Calculated properties

Compound  Symmetry  System  Method  Result
Zr2CSb  P6_3/mmc  -  DFT-r2SCAN  highest phonon energy 65 meV
bcc vanadium  -  [111] axis strained by +2.25%, remaining dimensions unchanged  DFT-r2SCAN  density of states within about 0.2 eV of the Fermi level 1.742 states/eV per atom; mean Fermi velocity 3.979 10⁵ m/s; energy relative to the unstrained cell 4.598 meV/atom; uniaxial stress, positive in tension 4.940 GPa
Rb2CeAg2Se4  C2/m  -  r²SCAN+rVV10  elastic constant (C11) 69.0 GPa; elastic constant (C12) 18.9 GPa; elastic constant (C13) 22.6 GPa; elastic constant (C22) 69.7 GPa; elastic constant (C23) 22.2 GPa; elastic constant (C33) 52.7 GPa
Hf2TiIn  I4/mmm  -  DFT-r2SCAN  states at Fermi level with spin-orbit coupling 0.67 per eV per atom
HoIn3  Pm-3m  -  DFT-r2SCAN  states at the Fermi level 0.47 per eV per atom
Ba3RuFe2O9  P-3m1  Co substituting for Fe, 1 in 4  DFT-r2SCAN  lattice constant a 5.627 Å; lattice constant c 6.901 Å; mean distance from the doped site to its 6 nearest neighbours 2.014 Å; change in volume per atom -0.773 %
CsPtAtO6  P312  -  DFT-r2SCAN  electron density of states mass 4.6 m_e; effective density of conduction states at 300 K 2.5e+20 per cm³; distance to the next conduction band 1.58 eV; hole mass 4.6 m_e; hole density of states mass 11 m_e; effective density of valence states at 300 K 9.4e+20 per cm³
LuCu2O4  I4_1/a  -  DFT-r2SCAN  net moment 0.00 μB/atom